We ran HSE06 on ordered AgGaTe1.5S0.5 (11-1) in C2, No. 5 (terminated by S over Ga, from the bulk band edges) and found that its CBM depth below vacuum is 4.23 eV.